DFT results

With GGA-PBEsol, we obtain for Zn₁₂SiGe₅O₂₄ (P1, no. 1) an average high-frequency dielectric constant of 3.568 and a n∞ (orientational average) of 1.889.
Calculations on LuIn₃C₆N₁₂ (R3, no. 146) with GGA-PBEsol yield an average high-frequency dielectric constant of 4.120, a n∞ (orientational average) of 2.030 and a birefringence Δn (ne − no) of 0.625.
Calculations on Li2MgCl2Br2 (Cmmm) with DFT-LDA yield an average high-frequency dielectric constant of 3.201 and a n∞ (orientational average) of 1.789.
Calculations on Rb₂SCl₄I₂ (I4/mmm, no. 139) with GGA-PBEsol (remark: doubtful) yield an average high-frequency dielectric constant of 12.07 and a n∞ (orientational average) of 3.475.
With EV93, we obtain for BeCd₂S₂Se (I4̄m2, no. 119) an average high-frequency dielectric constant of 5.638 and a n∞ (orientational average) of 2.374.
With r²SCAN, we obtain for ZnAl2SnN4 (Pm) (remark: doubtful) an average high-frequency dielectric constant of 5.429 and a n∞ (orientational average) of 2.330.
Calculations on Ca₆SSe₅ (C2/m, no. 12) with r2SCAN+D4 yield an average high-frequency dielectric constant of 5.002 and a n∞ (orientational average) of 2.236.
With r²SCAN, we obtain for Ga₄AlAs₂N₃ (P1, no. 1) (remark: doubtful) an average high-frequency dielectric constant of 8.387 and a n∞ (orientational average) of 2.896.
With GGA-PBEsol, we obtain for BaCu₂GeS₄ (P3₁21, no. 152) (+1.6% biaxial strain in the (0001) plane, other dimensions held) (remark: doubtful) an average high-frequency dielectric constant of 8.523 and a n∞ (orientational average) of 2.919.
With r2SCAN+D3(BJ)-ATM, we obtain for CdZn₃W₄O₁₆ (P2, no. 3) an average high-frequency dielectric constant of 4.804 and a n∞ (orientational average) of 2.192.
With GGA-PBEsol, we obtain for RbBiTe₂ (R3̄m, no. 166) (remark: doubtful) an average high-frequency dielectric constant of 11.59 and a n∞ (orientational average) of 3.404.
With r2SCAN+D3(BJ), we obtain for La₆MoO₁₂ (R3̄, no. 148) (+0.75% biaxial strain in the (10-10) plane) an average high-frequency dielectric constant of 4.564 and a n∞ (orientational average) of 2.136.